ordered CuGe0.5Si0.5As2 [I-4] by r2SCAN -> copper 3d density of states at the Fermi energy per eV per copper atom 0.39, germanium 4s density of states at the Fermi energy per eV per germanium atom 0.022, germanium 4p density of states at the Fermi energy per eV per germanium atom 0.17, silicon 3p density of states at the Fermi energy per eV per silicon atom 0.11, arsenic 4s density of states at the Fermi energy per eV per arsenic atom 0.027, arsenic 4p density of states at the Fermi energy per eV per arsenic atom 0.68
BaMg2ZnGe [I4mm] by r2SCAN -> barium 5d density of states at the Fermi energy per eV per barium atom 0.57, zinc 3d density of states at the Fermi energy per eV per zinc atom 0.005, germanium 4s density of states at the Fermi energy per eV per germanium atom 0.027, germanium 4p density of states at the Fermi energy per eV per germanium atom 0.34
Ba2YPtO6 [Fm-3m] by r2SCAN -> barium 5d density of states at the Fermi energy per eV per barium atom 0.089, yttrium 4d density of states at the Fermi energy per eV per yttrium atom 0.037, platinum 5d density of states at the Fermi energy per eV per platinum atom 1.69, oxygen 2p density of states at the Fermi energy per eV per oxygen atom 0.43
Ca8Pt2Cu [Cm] by r2SCAN -> calcium 3d density of states at the Fermi energy per eV per calcium atom 0.54, platinum 5d density of states at the Fermi energy per eV per platinum atom 0.096, copper 3d density of states at the Fermi energy per eV per copper atom 0.049
BaLa2Mg3 [P4/mmm] by r2SCAN -> barium 5d density of states at the Fermi energy per eV per barium atom 1.35, lanthanum 5d density of states at the Fermi energy per eV per lanthanum atom 1.38, lanthanum 4f density of states at the Fermi energy per eV per lanthanum atom 0.12
Ca2Rh5B4 [Fmmm] by r2SCAN -> calcium 3d density of states at the Fermi energy per eV per calcium atom 0.17, rhodium 4d density of states at the Fermi energy per eV per rhodium atom 0.36, boron 2p density of states at the Fermi energy per eV per boron atom 0.39
La2NiIr3Sb4 [P-4m2] by r2SCAN -> lanthanum 5d density of states at the Fermi energy per eV per lanthanum atom 0.75, lanthanum 4f density of states at the Fermi energy per eV per lanthanum atom 0.13, nickel 3d density of states at the Fermi energy per eV per nickel atom 0.90, iridium 5d density of states at the Fermi energy per eV per iridium atom 0.59, antimony 5s density of states at the Fermi energy per eV per antimony atom 0.058, antimony 5p density of states at the Fermi energy per eV per antimony atom 0.31
WPt6Ga [P4/mmm] by r2SCAN -> tungsten 5d density of states at the Fermi energy per eV per tungsten atom 1.67, platinum 5d density of states at the Fermi energy per eV per platinum atom 0.40, gallium 4s density of states at the Fermi energy per eV per gallium atom 0.025, gallium 4p density of states at the Fermi energy per eV per gallium atom 0.32
Y2Cu5Zn12 [R-3m] by r2SCAN -> yttrium 4d density of states at the Fermi energy per eV per yttrium atom 1.14, copper 3d density of states at the Fermi energy per eV per copper atom 0.096, zinc 3d density of states at the Fermi energy per eV per zinc atom 0.010
Ba4YRe2O12 [R-3m] by r2SCAN -> barium 5d density of states at the Fermi energy per eV per barium atom 0.088, yttrium 4d density of states at the Fermi energy per eV per yttrium atom 0.14, rhenium 5d density of states at the Fermi energy per eV per rhenium atom 1.43, oxygen 2p density of states at the Fermi energy per eV per oxygen atom 0.14
SrFe5P3 [Cmcm] by r2SCAN -> strontium 4d density of states at the Fermi energy per eV per strontium atom 0.20, iron 3d density of states at the Fermi energy per eV per iron atom 0.63, phosphorus 3p density of states at the Fermi energy per eV per phosphorus atom 0.27
Cs3Eu4Cl12 [Im-3] by r2SCAN+rVV10 -> europium 5d density of states at the Fermi energy per eV per europium atom 0.009, europium 4f density of states at the Fermi energy per eV per europium atom 4.11, chlorine 3p density of states at the Fermi energy per eV per chlorine atom 0.032
Cs2ScTe3O12 [R-3m] by r2SCAN -> scandium 3d density of states at the Fermi energy per eV per scandium atom 0.054, tellurium 5s density of states at the Fermi energy per eV per tellurium atom 0.001, tellurium 5p density of states at the Fermi energy per eV per tellurium atom 0.008, oxygen 2p density of states at the Fermi energy per eV per oxygen atom 0.46
HfMoGa6 [P4/mmm] by r2SCAN -> hafnium 5d density of states at the Fermi energy per eV per hafnium atom 0.51, molybdenum 4d density of states at the Fermi energy per eV per molybdenum atom 1.39, gallium 4s density of states at the Fermi energy per eV per gallium atom 0.027, gallium 4p density of states at the Fermi energy per eV per gallium atom 0.11
Sr5AuZn4 [P4/mmm] by r2SCAN -> strontium 4d density of states at the Fermi energy per eV per strontium atom 0.82, gold 5d density of states at the Fermi energy per eV per gold atom 0.048, zinc 3d density of states at the Fermi energy per eV per zinc atom 0.005
Ag4In5Ga2 [P-1] by r2SCAN -> silver 4d density of states at the Fermi energy per eV per silver atom 0.054, indium 5s density of states at the Fermi energy per eV per indium atom 0.10, indium 5p density of states at the Fermi energy per eV per indium atom 0.37, gallium 4s density of states at the Fermi energy per eV per gallium atom 0.091, gallium 4p density of states at the Fermi energy per eV per gallium atom 0.32
La3Ni2Pd2Ge4 [Immm] by r2SCAN -> lanthanum 5d density of states at the Fermi energy per eV per lanthanum atom 0.77, lanthanum 4f density of states at the Fermi energy per eV per lanthanum atom 0.089, nickel 3d density of states at the Fermi energy per eV per nickel atom 0.76, palladium 4d density of states at the Fermi energy per eV per palladium atom 0.22, germanium 4s density of states at the Fermi energy per eV per germanium atom 0.023, germanium 4p density of states at the Fermi energy per eV per germanium atom 0.51
ordered In0.75Ga0.25 [Imm2] by r2SCAN -> indium 5s density of states at the Fermi energy per eV per indium atom 0.13, indium 5p density of states at the Fermi energy per eV per indium atom 0.30, gallium 4s density of states at the Fermi energy per eV per gallium atom 0.10, gallium 4p density of states at the Fermi energy per eV per gallium atom 0.33
La4Au2N [Cmce] by r2SCAN -> lanthanum 5d density of states at the Fermi energy per eV per lanthanum atom 0.84, lanthanum 4f density of states at the Fermi energy per eV per lanthanum atom 0.072, gold 5d density of states at the Fermi energy per eV per gold atom 0.066, nitrogen 2p density of states at the Fermi energy per eV per nitrogen atom 0.057
Y12Fe3In2 [I4/mmm] by r2SCAN -> yttrium 4d density of states at the Fermi energy per eV per yttrium atom 0.39, iron 3d density of states at the Fermi energy per eV per iron atom 0.27, indium 5s density of states at the Fermi energy per eV per indium atom 0.012, indium 5p density of states at the Fermi energy per eV per indium atom 0.34
YSc6Zr [P-6m2] by r2SCAN -> yttrium 4d density of states at the Fermi energy per eV per yttrium atom 0.81, scandium 3d density of states at the Fermi energy per eV per scandium atom 0.85, zirconium 4d density of states at the Fermi energy per eV per zirconium atom 1.42
SrMgAgZn2 [Imm2] by r2SCAN -> strontium 4d density of states at the Fermi energy per eV per strontium atom 0.97, silver 4d density of states at the Fermi energy per eV per silver atom 0.034, zinc 3d density of states at the Fermi energy per eV per zinc atom 0.006
CaCu4Si2 [I4/mcm] by r2SCAN -> calcium 3d density of states at the Fermi energy per eV per calcium atom 0.26, copper 3d density of states at the Fermi energy per eV per copper atom 0.10, silicon 3p density of states at the Fermi energy per eV per silicon atom 0.41
HfZrMo [I4mm] by r2SCAN -> hafnium 5d density of states at the Fermi energy per eV per hafnium atom 0.81, zirconium 4d density of states at the Fermi energy per eV per zirconium atom 0.90, molybdenum 4d density of states at the Fermi energy per eV per molybdenum atom 1.12